DFT results

Compound & Symmetry & Method & Total DOS at the Fermi energy calculated with SOC [per eV per atom] \\
\hline
BaZrPt & P4/nmm & DFT (r2SCAN) & 0.89 \\